Simulation summary

* triclinic Au$_{6}$GaGe (P$\bar{1}$, triclinic): r²SCAN hull distance 73 meV per atom, cohesive energy per atom 3.39 eV/atom, DOS at the Fermi level 0.25 per eV per atom, unrenormalised electronic heat capacity coefficient 4.72 mJ/(mol K²), theoretical density 15.42 g/cm³, ΔH$_{f}$ (incl. SOC) 0.014 eV/atom
* cubic Ti$_{3}$VFe$_{2}$C (Fd$\bar{3}$m, cubic), double counting: fixed, bands: pbesol, kelvin: 600: PBEsol+DMFT at 600 K with a fixed double counting percentage of magnetic-ion-derived states at the poorer edge of the DMFT gap E$_{g}$, reported as 0 if E$_{g}$ is zero or set by a wide band 0.00 %, electronic heat capacity coefficient by DMFT 21.7 mJ/(mol K²)
* tetragonal Fe$_{2}$Ru$_{9}$Cu (P4/mmm, tetragonal): PBEsol+DMFT electronic heat capacity coefficient 46.96 mJ/(mol K²)
* Ni$_{2}$SnTe$_{2}$, 2D sheet, double layer, interlayer rotation 180°, Te at the Sn top site: PBEsol+DMFT electronic heat capacity coefficient 8.425 mJ/(mol K²)
* antiperovskite Ti$_{3}$InC: r²SCAN isochoric heat capacity C$_{V}$ at T = 50 K 19.0 J/(mol K), isochoric heat capacity C$_{V}$ at T = 100 K 55.0 J/(mol K), isochoric heat capacity C$_{V}$ at T = 200 K 89.5 J/(mol K), isochoric heat capacity C$_{V}$ at T = 298 K 104.5 J/(mol K), isochoric heat capacity C$_{V}$ at T = 600 K 118.5 J/(mol K), isochoric heat capacity C$_{V}$ at T = 1000 K 122.5 J/(mol K)
* monoclinic Mg$_{2}$Ir$_{2}$Ga$_{3}$ (C2/m, monoclinic): r²SCAN cohesive energy per atom 4.24 eV/atom, DOS at the Fermi level 0.34 per eV per atom, unrenormalised electronic heat capacity coefficient 5.67 mJ/(mol K²), theoretical density 9.03 g/cm³, ΔH$_{f}$ (incl. SOC) -0.487 eV/atom
* orthorhombic Sr$_{2}$Al$_{3}$Si$_{4}$ (Cmce, orthorhombic): r²SCAN hull distance 156 meV per atom, cohesive energy per atom 3.88 eV/atom, DOS at the Fermi level 0.34 per eV per atom, unrenormalised electronic heat capacity coefficient 7.29 mJ/(mol K²), theoretical density 3.36 g/cm³
* hexagonal SrNi$_{2}$Rh$_{3}$ (P6/mmm, hexagonal): r²SCAN hull distance 58 meV per atom, cohesive energy per atom 4.65 eV/atom, DOS at the Fermi level 1.03 per eV per atom, unrenormalised electronic heat capacity coefficient 14.58 mJ/(mol K²), theoretical density 8.85 g/cm³
* tetragonal CaRuIrAs$_{2}$ (I$\bar{4}$m2, tetragonal): r²SCAN hull distance 32 meV per atom, cohesive energy per atom 4.95 eV/atom, DOS at the Fermi level 0.37 per eV per atom, unrenormalised electronic heat capacity coefficient 4.35 mJ/(mol K²), theoretical density 8.54 g/cm³, ΔH$_{f}$ (incl. SOC) -0.689 eV/atom
* tetragonal Rh$_{2}$IrPt$_{9}$ (P4/mmm, tetragonal): r²SCAN hull distance 38 meV per atom, cohesive energy per atom 5.74 eV/atom, DOS at the Fermi level 1.68 per eV per atom, unrenormalised electronic heat capacity coefficient 47.5 mJ/(mol K²), theoretical density 19.94 g/cm³, ΔH$_{f}$ (incl. SOC) 0.014 eV/atom
* orthorhombic La$_{2}$Rh$_{5}$B$_{4}$ (Fmmm, orthorhombic): PBEsol+DMFT electronic heat capacity coefficient 11.21 mJ/(mol K²)
* monoclinic CoNi$_{2}$Sn$_{4}$ (001) surface (C2/m, monoclinic), d$_{slab}$ = 10.0 Å: PBEsol+DMFT electronic heat capacity coefficient 9.737 mJ/(mol K²)
* Ti2MnB2 (P4/mbm): r2SCAN, harmonic ratio of the frequencies just above and just below the lowest phonon gap in r2SCAN (1 for a gapless spectrum) 1.28, zero-point energy (r2SCAN) 75.1 meV per atom, r2SCAN vibrational entropy at 298 K 73.0 J/(mol K)
* tetragonal Zr$_{6}$TiV$_{3}$Ag$_{2}$ (I4mm, tetragonal): PBEsol+DMFT electronic heat capacity coefficient 65.06 mJ/(mol K²)
* Nd2Sn2O7 (Fd-3m): r²SCAN isochoric heat capacity C$_{V}$ at T = 50 K 35 J/(mol K), isochoric heat capacity C$_{V}$ at T = 100 K 92 J/(mol K), isochoric heat capacity C$_{V}$ at T = 200 K 174 J/(mol K), isochoric heat capacity C$_{V}$ at T = 298 K 216 J/(mol K), isochoric heat capacity C$_{V}$ at T = 600 K 256 J/(mol K), isochoric heat capacity C$_{V}$ at T = 1000 K 267 J/(mol K)
* cinnabar-type mercury(II) selenide (HgSe) (P3$_{2}$21, trigonal): r²SCAN wavenumber of the lowest-lying optical phonon at the Brillouin zone centre (negative if imaginary) 29.02 cm⁻¹, linear CTE α$_{avg}$ (300 K) 24.44 ppm/K, α$_{⊥c}$(300 K) 24.27 ppm/K, linear expansion coefficient α$_{∥c}$ at room temperature 24.78 ppm/K, Grüneisen constant γ at room temperature 0.787, heat capacity C$_{p}$ at room temperature 49.28 J/(mol K); vs observed: HgSe (F-43m): Grüneisen parameter = 0.17 (high-temperature value, thermal expansion), heat capacity = 50.4 J/(mol K) (300 K); HgSe (sphalerite, F-43m): linear thermal expansion coefficient = 5.46 10⁻⁶/K (300 K)